First-principles data

r2SCAN+rVV10 run on CsCe2AgSe4 (space group Cmcm) finished: unit cell volume = 974.7 Å³, number of atoms in the cell = 32, volume per atom = 30.46 Å³
PET-MAD-S 1.6 (machine-learned potential) run on mixed-valence perovskite AuCsBr3 finished: unit cell volume (20 atoms) = 696.7 Å³
r²SCAN run on ordered Ga0.4Al0.6P0.2As0.8 (space group Imm2) finished: unit cell volume = 446.7 Å³, number of atoms in the cell = 20
r²SCAN run on Zn8S3SeTe4 (space group P3m1) finished: unit cell volume = 390.2 Å³, number of formula units Z = 1
r²SCAN run on VLi3S3Se (space group R3m) finished: unit cell volume (hexagonal axes, Z = 3) = 643.2 Å³
GGA-PBEsol run on SnBeBaO4 (space group Cm) finished: unit cell volume (Z = 2) = 221.7 Å³
r²SCAN run on FeCd7Ag16Si8O32 (space group C2) finished: unit cell volume (128 atoms) = 1704 Å³, volume per atom = 13.31 Å³
r²SCAN run on CdGePBi (space group R3m) finished: unit cell volume (hexagonal axes) = 307.8 Å³, number of atoms in the cell = 12
r²SCAN run on K3CaMg5Al3P8 (space group P1) finished: unit cell volume (Z = 1) = 454.2 Å³, volume per atom = 22.71 Å³
optPBE-vdW run on Hf2AuC (space group R3m) finished: unit cell volume (hexagonal axes, Z = 3) = 199.8 Å³
AM05 run on body-centered cubic gold finished: unit cell volume (2 atoms) = 34.17 Å³, volume per atom = 17.08 Å³
PET-MAD-S 1.6 (machine-learned potential) run on V4Ti3TaSi4 (space group I4mm) finished: unit cell volume = 345.9 Å³, number of atoms in the cell = 24
r²SCAN run on Co2Fe7 (space group P-3m1) finished: unit cell volume (Z = 1) = 103.1 Å³
r²SCAN run on Al6CuNi3 (space group P3m1) finished: unit cell volume (Z = 1) = 137.3 Å³
GGA-PBEsol run on Fr5HBr4 (space group I4/m) finished: unit cell volume = 930.9 Å³, number of formula units Z = 2
r2SCAN+rVV10 run on MgSrO2 (space group P3121) finished: unit cell volume (Z = 3) = 181.9 Å³
PET-OMAD-S (machine-learned potential) run on Ag3CdPt6 (space group Pm) finished: unit cell volume (Z = 1) = 156.6 Å³
optB86b-vdW run on wurtzite ZnS (space group P63mc) finished: unit cell volume (4 atoms) = 78.92 Å³
r2SCAN+rVV10 run on Cu2Cs7Cl11 (space group Pmm2) finished: unit cell volume (Z = 1) = 613.8 Å³, volume per atom = 30.69 Å³
r2SCAN-L run on Ti2Ag (space group I4/mmm) finished: unit cell volume = 103.4 Å³, number of formula units Z = 2
r²SCAN run on MoCo7 (space group Pmmm) finished: unit cell volume (8 atoms) = 92.04 Å³
r²SCAN run on CuNi2Ba2N2 (space group Cmce) finished: unit cell volume = 551.0 Å³, number of formula units Z = 4, volume per atom = 19.68 Å³
mBEEF run on CdAgCaSi2 (space group I-4m2) finished: unit cell volume (Z = 2) = 200.9 Å³
PET-OMat-S (machine-learned potential) run on Cd2SSe (space group R3m) finished: unit cell volume (hexagonal axes) = 335.8 Å³, number of formula units Z = 3